Crystal; Space group; System; Functional; Perpendicular strain ε⊥ along the (11-20) normal [%]
trigonal BaGe4O9; P321, trigonal; biaxially strained by -0.8% in the (11-20) plane; r²SCAN; 0.688
alpha2-Ti3Al; -; biaxially strained by +0.5% in the (11-20) plane; r²SCAN; -0.398